Calculated properties

According to r²SCAN+rVV10, C3H3CuN2 (P21/c) has a field gradient Vzz (Cu) of 7.65 ×10²¹ V/m², a field gradient's asymmetry (Cu) of 0.35, a quadrupole coupling size (Cu) of 40.7 MHz and a highest NQR line (Cu) of 20.8 MHz.

According to r2SCAN, Ba₂Pt₄CuSn₃ (P4̄m2, #115) has a field gradient Vzz (Ba) of -1.75 ×10²¹ V/m², a field gradient's asymmetry (Ba) of 0.49, a quadrupole coupling size (Ba) of 9.97 MHz, a highest NQR line (Ba) of 5.19 MHz, a field gradient Vzz (Cu) of 1.20 ×10²¹ V/m² and a field gradient's asymmetry (Cu) of 0.00.

According to r2SCAN, SrCoGe₃ (I4mm, #107) has a field gradient Vzz (Sr) of 1.20 ×10²¹ V/m², a field gradient's asymmetry (Sr) of 0.00, a quadrupole coupling size (Sr) of 8.87 MHz, a highest NQR line (Sr) of 1.48 MHz, a field gradient Vzz (Co) of -0.62 ×10²¹ V/m² and a field gradient's asymmetry (Co) of 0.00.

According to r2SCAN, YRuGa₂ (P2₁/m, #11) has a field gradient Vzz (Y) of -5.15 ×10²¹ V/m², a field gradient's asymmetry (Y) of 0.49, a field gradient Vzz (Ru) of -5.58 ×10²¹ V/m², a field gradient's asymmetry (Ru) of 0.68, a quadrupole coupling size (Ru) of 62.0 MHz and a highest NQR line (Ru) of 17.3 MHz.

According to r²SCAN+rVV10, KYCu₂Sb₂ (P3̄m1, #164) has a field gradient Vzz (K) of -0.98 ×10²¹ V/m², a field gradient's asymmetry (K) of 0.00, a quadrupole coupling size (K) of 1.43 MHz, a highest NQR line (K) of 0.716 MHz, a field gradient Vzz (Y) of 0.26 ×10²¹ V/m² and a field gradient's asymmetry (Y) of 0.00.

At the r2SCAN level, SrPd₃P₂ (C2/m, #12) shows a field gradient Vzz (Sr) of -2.77 ×10²¹ V/m², a field gradient's asymmetry (Sr) of 0.12, a quadrupole coupling size (Sr) of 20.4 MHz and a highest NQR line (Sr) of 3.40 MHz.

At the r2SCAN level, Ba₂PdPt₄In₃ (P4̄m2, #115) shows a field gradient Vzz (Ba) of -0.90 ×10²¹ V/m², a field gradient's asymmetry (Ba) of 0.83, a quadrupole coupling size (Ba) of 5.16 MHz, a highest NQR line (Ba) of 2.86 MHz and a field gradient's asymmetry (Pd) of 0.00.

At the r2SCAN level, AgPt₂S₃ (P3̄m1, #164) shows a field gradient Vzz (Ag) of -2.40 ×10²¹ V/m², a field gradient's asymmetry (Ag) of 0.00, a field gradient Vzz (S) of -6.27 ×10²¹ V/m², a field gradient's asymmetry (S) of 0.64, a quadrupole coupling size (S) of 10.5 MHz and a highest NQR line (S) of 5.62 MHz.